Calculated properties

Compound; Space group; Functional; Result; observed
HfPd4Zr3; Pm, monoclinic; r²SCAN; "energy above the hull (EAH) 14 meV/atom; E_coh per atom 5.65 eV atom⁻¹; N(EF) 0.76 per eV per atom; unrenormalised electronic heat capacity coefficient 14.32 mJ/(mol K²); volumetric mass density 9.65 g/cm^3; ΔHf (incl. SOC) -0.668 eV atom⁻¹"; -
CaIr2TaV; I-4m2, tetragonal; r²SCAN; "energy above the hull (EAH) 77 meV/atom; E_coh per atom 6.31 eV atom⁻¹; N(EF) 0.67 per eV per atom; unrenormalised electronic heat capacity coefficient 7.90 mJ/(mol K²); volumetric mass density 11.24 g/cm^3; ΔHf (incl. SOC) -0.528 eV atom⁻¹"; -
Hf2ZnIn; P4/mmm; r²SCAN; "energy above the hull (EAH) 51 meV/atom; E_coh per atom 4.36 eV atom⁻¹; N(EF) 0.79 per eV per atom; unrenormalised electronic heat capacity coefficient 7.44 mJ/(mol K²); volumetric mass density 11.43 g/cm^3; ΔHf (incl. SOC) -0.215 eV atom⁻¹"; -
B2RhRu2Y; Cmmm, orthorhombic; r²SCAN; "energy above the hull (EAH) 4 meV/atom; E_coh per atom 6.37 eV atom⁻¹; N(EF) 0.52 per eV per atom; unrenormalised electronic heat capacity coefficient 7.32 mJ/(mol K²); volumetric mass density 8.81 g/cm^3"; -
Ba6N2Pd; C2/m, monoclinic; r²SCAN+rVV10; "energy above the hull (EAH) 103 meV/atom; E_coh per atom 3.50 eV atom⁻¹; N(EF) 0.39 per eV per atom; unrenormalised electronic heat capacity coefficient 8.37 mJ/(mol K²); volumetric mass density 4.39 g/cm^3"; -
IrSb3Sr3; C2/m, monoclinic; r²SCAN+rVV10; "energy above the hull (EAH) 106 meV/atom; E_coh per atom 4.03 eV atom⁻¹; N(EF) 0.46 per eV per atom; unrenormalised electronic heat capacity coefficient 7.56 mJ/(mol K²); volumetric mass density 6.46 g/cm^3; ΔHf (incl. SOC) -0.913 eV atom⁻¹"; -
Ag6AlBa2Mg; R-3m, rhombohedral; r²SCAN; "energy above the hull (EAH) 89 meV/atom; E_coh per atom 2.83 eV atom⁻¹; N(EF) 0.48 per eV per atom; unrenormalised electronic heat capacity coefficient 11.3 mJ/(mol K²); volumetric mass density 6.21 g/cm^3"; -
IrSr2Zn3; Fmmm, orthorhombic; r²SCAN; "energy above the hull (EAH) 67 meV/atom; E_coh per atom 2.79 eV atom⁻¹; N(EF) 0.60 per eV per atom; unrenormalised electronic heat capacity coefficient 8.52 mJ/(mol K²); volumetric mass density 6.51 g/cm^3; ΔHf (incl. SOC) -0.260 eV atom⁻¹"; -
CaIn6Pd; P4/mmm, tetragonal; r²SCAN; "energy above the hull (EAH) 40 meV/atom; E_coh per atom 2.95 eV atom⁻¹; N(EF) 0.32 per eV per atom; unrenormalised electronic heat capacity coefficient 6.08 mJ/(mol K²); volumetric mass density 6.86 g/cm^3"; -
CeN4Pm2Sm; P2/m, monoclinic; r²SCAN; "energy above the hull (EAH) 2 meV/atom; N(EF) 0.51 per eV per atom; unrenormalised electronic heat capacity coefficient 9.60 mJ/(mol K²); volumetric mass density 8.09 g/cm^3; net magnetic moment excluding the Pm and Sm 4f moments 0.48 μB per formula unit"; -
Zr3RuCu; Cmcm; r²SCAN; "energy above the hull (EAH) 49 meV/atom; E_coh per atom 5.77 eV atom⁻¹; N(EF) 0.82 per eV per atom; unrenormalised electronic heat capacity coefficient 9.70 mJ/(mol K²); volumetric mass density 7.87 g/cm^3"; -
brezinaite (Cr3S4); C2/m; r²SCAN; "energy above the hull (EAH) 0.0 meV/atom; E_coh per atom 4.20 eV atom⁻¹; N(EF) 0.19 per eV per atom; unrenormalised electronic heat capacity coefficient 3.08 mJ/(mol K²); volumetric mass density 4.03 g/cm^3"; density = 4.16 g/cm³